DFT results

Q: What does DFT (PBEsol) give for B1 ZnO?
A: The unit cell volume is 78.09 Å³, the number of formula units Z is 4 and the volume per atom is 9.761 Å³.

Q: What does r2SCAN meta-GGA give for CaCu2ZrO4 in P2/c?
A: The unit cell volume (Z = 2) is 230.1 Å³.

Task: estimate the LAK result for Rh3Si2 in P-3m1.
Answer: unit cell volume (Z = 1) 71.51 Å³

Task: estimate the DFT (PBEsol) result for ZrSi3O8 in C2.
Answer: unit cell volume 427.4 Å³, number of formula units Z 2 and volume per atom 17.81 Å³

Task: estimate the DFT (PBEsol) result for ordered Cd0.5Hg0.5Te in P-4m2.
Answer: unit cell volume 137.7 Å³ and number of atoms in the cell 4

Task: estimate the PET-MAD (a learned potential that was trained on r²SCAN), at its own relaxed structure and not DFT's result for beta-PbO2 in P42/mnm.
Answer: unit cell volume (6 atoms) 85.02 Å³ and volume per atom 14.17 Å³

Task: estimate the DFT (PBEsol) result for Ca2Au3Ga in Cm.
Answer: unit cell volume (Z = 2) 254.4 Å³

Q: What does HSE06 hybrid DFT give for baddeleyite-type NbON in P21/c?
A: The unit cell volume is 126.7 Å³, the number of formula units Z is 4 and the volume per atom is 10.56 Å³.